First-principles data

We ran r²SCAN on AlN (R3m) (remark: signs depend on the cell's orientation) and found that its piezoelectric coefficient e15 is 0.30 C/m², its piezoelectric coefficient e22 is -0.09 C/m², its piezoelectric coefficient e31 is 0.40 C/m² and its piezoelectric coefficient e33 is -0.90 C/m². We ran r²SCAN+rVV10 and r²SCAN on Ag₃NbS₄ (No. 215) (remark: signs depend on the cell's orientation) and found that its piezoelectric coefficient e14 is -0.03 C/m². We ran r²SCAN+rVV10 and r²SCAN on LaAlTe₂ (No. 6) (remark: signs depend on the cell's orientation) and found that its piezoelectric coefficient e31 is -0.12 C/m², its piezoelectric coefficient e32 is -0.16 C/m², its piezoelectric coefficient e33 is 0.50 C/m² and its piezoelectric coefficient e35 is -0.08 C/m². When Sr₂As₆O₁₁ (No. 1) is calculated with r²SCAN (remark: signs depend on the cell's orientation), the piezoelectric coefficient e31 is 0.01 C/m², the piezoelectric coefficient e32 is -0.33 C/m², the piezoelectric coefficient e33 is -0.01 C/m², the piezoelectric coefficient e34 is -0.03 C/m², the piezoelectric coefficient e35 is 0.00 C/m² and the piezoelectric coefficient e36 is 0.12 C/m². We ran r²SCAN on GaAl2(PO4)3 (C2) (remark: signs depend on the cell's orientation) and found that its piezoelectric coefficient e34 is -0.01 C/m² and its piezoelectric coefficient e36 is 0.00 C/m². We ran r²SCAN+U and HSE06 on Na2MnSiO4 (Pc) (remark: signs depend on the cell's orientation) and found that its piezoelectric coefficient e31 is -0.02 C/m², its piezoelectric coefficient e32 is -0.01 C/m², its piezoelectric coefficient e33 is 0.00 C/m² and its piezoelectric coefficient e35 is 0.31 C/m². We ran r²SCAN+rVV10 and r²SCAN on AgGaGeSe₄ (No. 82) (remark: signs depend on the cell's orientation) and found that its piezoelectric coefficient e14 is -0.14 C/m², its piezoelectric coefficient e15 is -0.08 C/m², its piezoelectric coefficient e31 is 0.06 C/m² and its piezoelectric coefficient e36 is -0.14 C/m². We ran r²SCAN on Zr₃Ni₄Sb₂As₂ (No. 121) (remark: signs depend on the cell's orientation) and found that its piezoelectric coefficient e14 is 0.08 C/m² and its piezoelectric coefficient e36 is 0.16 C/m². When MnCrTi(PO₄)₃ (No. 161) is calculated with r²SCAN+U and HSE06 (remark: signs depend on the cell's orientation), the piezoelectric coefficient e15 is -0.09 C/m², the piezoelectric coefficient e22 is 0.05 C/m², the piezoelectric coefficient e31 is -0.09 C/m² and the piezoelectric coefficient e33 is -0.13 C/m². We ran r²SCAN+rVV10 and r²SCAN on In₄Se₃S (No. 186) (remark: signs depend on the cell's orientation) and found that its piezoelectric coefficient e15 is -0.01 C/m², its piezoelectric coefficient e31 is 0.00 C/m² and its piezoelectric coefficient e33 is -0.01 C/m². We ran r²SCAN+U and HSE06 on CoZrSbO6 (P42nm) (remark: signs depend on the cell's orientation) and found that its piezoelectric coefficient e15 is -0.42 C/m², its piezoelectric coefficient e31 is -0.46 C/m² and its piezoelectric coefficient e33 is 0.07 C/m². When PbZrO₄ (No. 109) is calculated with r²SCAN (remark: signs depend on the cell's orientation), the piezoelectric coefficient e15 is -0.14 C/m², the piezoelectric coefficient e31 is -0.01 C/m² and the piezoelectric coefficient e33 is -0.39 C/m². We ran r²SCAN on YScGe₂O₇ (No. 5) (remark: signs depend on the cell's orientation) and found that its piezoelectric coefficient e14 is 0.21 C/m², its piezoelectric coefficient e16 is 0.24 C/m², its piezoelectric coefficient e21 is -0.11 C/m², its piezoelectric coefficient e22 is -0.44 C/m², its piezoelectric coefficient e23 is -0.50 C/m² and its piezoelectric coefficient e25 is 0.13 C/m². We ran r²SCAN on LaCuZnP2 (P3m1) (remark: signs depend on the cell's orientation) and found that its piezoelectric coefficient e15 is 0.46 C/m², its piezoelectric coefficient e22 is -0.07 C/m², its piezoelectric coefficient e31 is -0.13 C/m² and its piezoelectric coefficient e33 is 0.22 C/m². When Ba5Ga4Te4S7 (Imm2) is calculated with r²SCAN+rVV10 and r²SCAN (remark: signs depend on the cell's orientation), the piezoelectric coefficient e15 is -0.10 C/m², the piezoelectric coefficient e24 is 0.20 C/m², the piezoelectric coefficient e31 is -0.15 C/m², the piezoelectric coefficient e32 is -0.03 C/m² and the piezoelectric coefficient e33 is 0.24 C/m². When CuGaSnS₄ (No. 82) is calculated with r²SCAN (remark: signs depend on the cell's orientation), the piezoelectric coefficient e14 is -0.14 C/m², the piezoelectric coefficient e15 is 0.11 C/m², the piezoelectric coefficient e31 is 0.08 C/m² and the piezoelectric coefficient e36 is -0.27 C/m².